Calculations on Ti10SrK2O22 [Cm] with r2SCANh yield a calculated band gap of 4.07 eV.
With r²SCAN, we obtain for Pt24OsCo7 [Pm-3m] a calculated band gap of 0.00 eV.
With r2SCAN+rVV10, we obtain for C14H11NO2S [P-1] a calculated band gap of 3.85 eV.
With r2SCAN+U, we obtain for MoNa2CsF6 [P2_1/c] a calculated band gap of 3.85 eV.
Calculations on Fr6H2Br3Cl [Cm] with PBEsol yield a calculated band gap of 2.50 eV.
Calculations on LaCu2Ga3 [P6/mmm] with r²SCAN yield a calculated band gap of 0.00 eV.
Calculations on Ca10Bi3Sb3 [P-62m] with HSE06 yield a calculated band gap of 0.00 eV.
Calculations on PdZn3 [I4/mmm] with r²SCAN yield a calculated band gap of 0.00 eV.
With PBEsol, we obtain for PbGe3O8 [C2/m] a calculated band gap of 0.34 eV.
Calculations on Ba3GeCl2 [C2/c] with HSE06 yield a calculated band gap of 0.17 eV.
With r²SCAN, we obtain for TaMoN2 [Pmm2] (Pmm2 order with 33% unlike pairs) a calculated band gap of 0.00 eV.
With r2SCAN+rVV10, we obtain for HfLa3Tl3Se8 [R-3m] a calculated band gap of 1.24 eV.
With HSE06, we obtain for ErTb2K3O6 [C2/m] (remark: 4f levels left out) a calculated band gap of 5.52 eV.
With HSE06, we obtain for Mn2NaS4 [P2/m] a calculated band gap of 0.00 eV.
Calculations on WOsCsO6 [Imma] with HSE06 yield a calculated band gap of 1.79 eV.
Calculations on AlSiO3 [P-31m] with DD-r2SCANH yield a calculated band gap of 6.58 eV.
With r2SCAN+rVV10, we obtain for RbLiN2H4 [Pnma] a calculated band gap of 3.17 eV.
Calculations on HgF2 [Fm-3m] with HSE06+D3 yield a calculated band gap of 2.90 eV.
Calculations on Sn3As4 [P-43m] (at a pressure of 2 GPa) with GW (G0W0@PBEsol) yield a calculated band gap of 0.87 eV.
Calculations on ordered Sn0.25Ge0.75S2 [C2/m] (fixed SnPt3S8 cell) with HSE06+D3(BJ) yield a calculated band gap of 0.56 eV.
Calculations on GaPtNb6 [I4/mmm] with r²SCAN yield a calculated band gap of 0.00 eV.
Calculations on Zr3Lu4O12 [P-1] with DD-RSH-CAM with spin-orbit coupling yield a calculated band gap of 7.11 eV.
Calculations on Pt2CaBaO6 [Amm2] with DD-r2SCANH yield a calculated band gap of 2.71 eV.
Calculations on TiK2RbCl6 [P1] with r2SCAN+U+rVV10 yield a calculated band gap of 1.82 eV.